| Compound | Space group | Method | Remark | Result |
|---|---|---|---|---|
| Fe6CuNi | P4/mmm | MACE-MPA-0 (machine-learned potential) | - | unit cell volume 94.84 Å³; number of formula units Z 1; volume per atom 11.85 Å³ |
| Ag4Cd3Sn2Se9 | P1 | r2SCAN+rVV10 | - | unit cell volume 498.8 Å³; number of formula units Z 1 |
| rhombohedral Bi | R-3m | r2SCAN meta-GGA | - | unit cell volume (hexagonal axes) 220.2 Å³; number of atoms in the cell 6 |
| Ti3TcZn2 | P4/mmm | r2SCAN meta-GGA | - | unit cell volume (Z = 1) 91.20 Å³ |
| CaGa4Al | P6/mmm | r2SCAN meta-GGA | - | unit cell volume (Z = 1) 114.1 Å³ |
| Hf3ZrO8 | I-42m | LAK | - | unit cell volume 272.5 Å³; number of formula units Z 2 |
| SrInMnO4 | I4mm | DFT (PBEsol) | not the ground state | unit cell volume 171.0 Å³; number of formula units Z 2; volume per atom 12.22 Å³ |
| Ta2O5 | Pbam | PET-MAD-S 1.6 (machine-learned potential) | - | unit cell volume (14 atoms) 247.1 Å³ |
| Re2O7 | P2_12_12_1 | PET-OMATPES (a learned potential that was trained on r2SCAN), at its own relaxed structure and not DFT's | - | unit cell volume (72 atoms) 1053 Å³ |
| BaAgBSe3 | C2/m | r2SCAN+rVV10 | - | unit cell volume 609.1 Å³; number of atoms in the cell 24 |
| HP1-SiS2 | - | r2SCAN meta-GGA | - | unit cell volume (Z = 4) 293.0 Å³; volume per atom 24.42 Å³ |
| NbWTe4 | Pmn21 | DFT-LDA | - | unit cell volume 299.4 Å³; number of formula units Z 2; volume per atom 24.95 Å³ |
| ordered Ga0.5Al0.5Sb0.25P0.75 | P3m1 | PBE+D3(BJ) | - | unit cell volume 178.7 Å³; number of atoms in the cell 8 |
| AgCuScF6 | C2/c | r2SCAN meta-GGA | - | unit cell volume 517.0 Å³; number of atoms in the cell 36 |
| FeGa2Sn | C2/m | r2SCAN meta-GGA | - | unit cell volume (160 atoms) 3309 Å³; volume per atom 20.68 Å³ |
| Zr6OsSb2 | P-62m | r2SCAN meta-GGA | - | unit cell volume (9 atoms) 197.0 Å³ |